Computed values

We ran r2SCAN on Ga3IrSi2Y3 (P-62m) and found that its colour parameter L* is 75, its CIELAB a* is 5, its b* is -3 and its CIE 1976 a,b chroma is 5.
We ran r2SCAN on Cu5Li2O14Si4 (P-1) and found that its log-log slope of magnetic moment versus volume is 0.08 and its bulk modulus under hydrostatic loading is 63.2 GPa.
We ran HSE06 on GePb2SSe2 (Imm2) (at the lattice parameters of Pb2SnSSe2) and found that its theoretical Eg is 0.97 eV.
We ran r2SCAN on Ag4Al3Mg (C2/m) and found that its worst-axis ρ0λ is 24.6 ×10⁻¹⁶ Ω m².
We ran HSE06 on the Y 3d5/2 core level of La3O6Y (R-3) and found that its binding energy below the valence band edge is 152.73 eV.
When NiO (R-3m) (ε_[1-100] = +0.75%, uniaxial) is calculated with PBEsol+SOC, the total magnetic moment per atom is 0.00 μB per atom.
We ran r²SCAN with HSE06 band edges on the Sb_Te defect in CaO8TeZr2 (Cmmm) (remark: further charges may be stable) and found that its no. of unpaired electrons for defect charge 0 is 1 and its no. of unpaired electrons for defect charge -1 is 0.00.
When Na4NpSc3Se8 (R-3m) is calculated with r²SCAN shifted to the HSE06 gap, the ordinary-ray index of refraction at a wavelength of 589 nm is 2.93 and the index of refraction for c-polarized light (589 nm) is 2.45.
When cubic Laves phase NpOs2 is calculated with r2SCAN, the ρ is 19 g/cm^3.
When Al2InMg3Y6 (Immm) (+1.5% [010]/[001] shear strain) is calculated with PET-OMAD-S (machine-learned potential), the lowest zone-center optical phonon frequency (negative if imaginary) is 44.83 cm⁻¹.
When SrCaLaBiO6 (P-4n2) is calculated with r2SCAN, the energy separation ΔE to the next valence band is 0.00 eV.
When Co4CuNi2Pt (P4mm) is calculated with PBEsol, the ΔHf is 0.07 eV atom⁻¹.
When SeTe2 (P63/mmc) is calculated with HSE06, the theoretical Eg is 0.00 eV.
When Co2Se13Ta4 (C2/m) is calculated with r²SCAN+rVV10, the layer exfoliation energy is 20.9 meV/Å^2 and the exfoliation energy without dispersion correction is 3.99 meV/Å^2.
When As2Ni3O8 (P-1) is calculated with r²SCAN+U shifted to the HSE06 gap, the long-wavelength limit of the optical refractive index n∞ is 1.94, the high-frequency dielectric constant ε∞ is 3.75, the 589 nm refractive index is 1.97, the long-wavelength Δn is 0.091, the birefringence Δn at 589 nm is 0.092 and the Abbe number is 34.
We ran HSE06 on electrons in O7S3Si2Y4 (I41/amd) and found that its Seebeck coefficient (1e+18 cm⁻³ doping, 300 K) is -536 μV K⁻¹, its Seebeck coefficient (1e+19 cm⁻³ doping, 300 K) is -339 μV K⁻¹, its Seebeck coefficient (1e+20 cm⁻³ doping, 300 K) is -157 μV K⁻¹ and its Seebeck coefficient (1e+21 cm⁻³ doping, 300 K) is -8 μV K⁻¹.